MgCd2Zn3O6 [P31m] by SevenNet-0 (machine-learned potential) → unit cell volume (12 atoms) 165.8 Å³